At the DFT (PBEsol) level, Ta3WS8 in Cmmm shows a volume of the conventional unit cell of 462.9 Å³, a number of formula units Z of 2 and a volume per atom of 19.29 Å³.
At the r2SCAN meta-GGA level, tetragonal ordered PbS0.75Se0.25 in I4/mmm, No. 139 shows a unit cell volume (16 atoms) of 438.1 Å³.
According to PET-OMat-S (machine-learned potential), triclinic As4 Cd1 Ge2 Mg1 in P1, No. 1 has a volume of the conventional unit cell (24 atoms) of 623.0 Å³ and a volume per atom of 25.96 Å³.
According to HSE06+D3, orthorhombic aluminum tin arsenide Al2SnAs2 in Pnma, No. 62 has a unit cell volume of 484.4 Å³, a number of formula units Z of 4 and a volume per atom of 24.22 Å³.
According to r²SCAN+U, FeTi5Sn2O16 in Pmmm has a volume of the unit cell of 260.4 Å³ and a number of atoms in the cell of 24.
According to r²SCAN+rVV10, trigonal calcium magnesium tin chloride CaMgSnCl6 in P-31c, No. 163 has a cell volume V (18 atoms) of 470.0 Å³.
At the SCAN+rVV10 level, trigonal F1 Ir1 Te1 in P3m1, No. 156 shows a unit cell volume of 55.25 Å³ and a number of formula units Z of 1.
At the MACE-MPA-0 (machine-learned potential) level, Hf4Ru2BN in P-3m1 shows a volume of the unit cell (Z = 1) of 123.2 Å³.